First-principles data

Q: What does PBE give for K5Cl4I in No. 123?
A: The volume of the conventional unit cell is 347.9 Å³ and the number of formula units Z is 1.

Task: estimate the B3LYP result for ilmenite-type sodium bismuthate.
Answer: conventional cell volume (hexagonal axes) 444.9 Å³ and number of atoms in the cell 30

Task: estimate the r²SCAN result for BiO(HCO2) in No. 11.
Answer: unit cell volume (Z = 2) 145.3 Å³

Q: What does HSE06 give for Mn2In in No. 63 (remark: not the ground state; doubtful: it relaxed to a cell whose proportions differ from the given one's by over 8%)?
A: The cell volume is 227.2 Å³, the number of formula units Z is 4 and the volume per atom is 18.94 Å³.

Task: estimate the PBEsol result for rhombohedral Bi in R-3m.
Answer: conventional cell volume (hexagonal axes, 6 atoms) 206.1 Å³

Task: estimate the PET-OMAD-S (machine-learned potential) result for W2SiGe in No. 10.
Answer: cell volume 59.50 Å³ and number of formula units Z 1

Q: What does PBEsol give for CTi2 in No. 164?
A: The conventional cell volume (3 atoms) is 38.83 Å³ and the volume per atom is 12.94 Å³.

Q: What does PBE give for Hf2Cu in Fd-3m?
A: The volume of the unit cell is 497.6 Å³, the number of formula units Z is 8 and the volume per atom is 20.73 Å³.

Q: What does r²SCAN give for Na2LiCoH6 in P-3m1?
A: The unit cell volume is 104.5 Å³ and the number of atoms in the cell is 10.

Q: What does r²SCAN give for Cs2MgSn3O8 in R-3m?
A: The volume of the unit cell (hexagonal axes) is 730.8 Å³ and the number of formula units Z is 3.

Task: estimate the HSE06 result for Ga2AlIn2Sb5 in No. 160.
Answer: cell volume V (hexagonal axes) 942.9 Å³ and number of formula units Z 3

Q: What does SevenNet-l3i5 (machine-learned potential) give for NaK2OCl in P4/mbm?
A: The unit-cell volume is 251.0 Å³ and the number of formula units Z is 2.

Task: estimate the MACE-MPA-0 (machine-learned potential) result for ZrVCSi in No. 160.
Answer: cell volume (hexagonal axes, Z = 3) 165.6 Å³

Task: estimate the r²SCAN result for W2Cu5Pt7Ni2 in No. 121.
Answer: volume of the unit cell 437.9 Å³ and number of formula units Z 2

Task: estimate the r²SCAN+rVV10 result for FeIn2Te4 in No. 164.
Answer: volume of the unit cell (7 atoms) 228.1 Å³

Q: What does r²SCAN give for β-PbO2 in P42/mnm?
A: The unit-cell volume is 84.96 Å³ and the number of formula units Z is 2.